Computed values

SrLaSn2As3 in R3m; r²SCAN with spin-orbit coupling; single-axis share of the spin texture at the conduction band minimum in r²SCAN: 50 %; conduction-band-edge spin splitting calculated with r²SCAN: 34 meV; proportion of spin along one axis at the top of the valence band (r2SCAN meta-GGA): 50 %; r²SCAN spin-splitting energy ΔE at the VBM: 26 meV; r2SCAN Rashba coefficient αR at the CBM: 0.91 eV Å
CsTaSe3 in Cmc21; r²SCAN with spin-orbit coupling; single-axis share of the spin texture at the conduction band minimum in r²SCAN: 70 %; conduction-band-edge spin splitting calculated with r²SCAN: 33 meV; r²SCAN spin-splitting energy ΔE at the VBM: 0.000 meV; r2SCAN Rashba coefficient αR at the CBM: 0.17 eV Å; Rashba spin-orbit coupling strength at the top of the valence band in r2SCAN: 0.03 eV Å
Na2HgI4 in P-4m2; r²SCAN with spin-orbit coupling; single-axis share of the spin texture at the conduction band minimum in r²SCAN: 50 %; conduction-band-edge spin splitting calculated with r²SCAN: 16 meV; proportion of spin along one axis at the top of the valence band (r2SCAN meta-GGA): 50 %; r²SCAN spin-splitting energy ΔE at the VBM: 4 meV
NaTl2NbTe4 in I-42m; r²SCAN with spin-orbit coupling; single-axis share of the spin texture at the conduction band minimum in r²SCAN: 91 %; conduction-band-edge spin splitting calculated with r²SCAN: 92 meV; r²SCAN spin-splitting energy ΔE at the VBM: 17 meV; r²SCAN valence-band split-off gap Δso: 0.444 eV